rhombohedral lanthanum aluminate
functional: PET-OMAD-S (machine-learned potential)
cell volume V (hexagonal axes): 329.2 Å³
number of formula units Z: 6

NiPdSi2 [Pmc21]
functional: LAK
unit cell volume: 109.9 Å³
number of formula units Z: 2
volume per atom: 13.74 Å³

CaO₅PbTi [No. 2]
functional: MACE-MPA-0+D3(BJ) (machine-learned potential)
unit cell volume (Z = 2): 206.0 Å³

Al₃Cu₂La [No. 191]
functional: DFT (PBEsol)
volume of the unit cell: 103.7 Å³
number of formula units Z: 1

F₇Rb₂Te [No. 15]
functional: r2SCAN meta-GGA
unit cell volume: 685.6 Å³
number of formula units Z: 4

CdGaAlSTeSe2 [P1]
functional: DFT (PBEsol)
unit cell volume (7 atoms): 183.3 Å³

C₂Hf₂Zr [No. 166]
functional: r2SCAN meta-GGA
unit cell volume (hexagonal axes): 227.9 Å³
number of formula units Z: 3

rhodium
functional: MS2
unit cell volume: 54.59 Å³
number of atoms in the cell: 4

Ge3Sn5 [Fmm2]
functional: r2SCAN meta-GGA
cell volume: 971.8 Å³
number of formula units Z: 4

Al₃GaN₅Sc [No. 44]
functional: DFT (PBEsol)
unit-cell volume: 227.1 Å³
number of formula units Z: 2

ZnGeO3 [C2/m]
functional: DFT (PBEsol)
conventional cell volume: 222.0 Å³
number of formula units Z: 4

alumina [No. 12]
functional: r2SCAN meta-GGA
unit cell volume: 271.1 Å³
number of formula units Z: 6
volume per atom: 9.036 Å³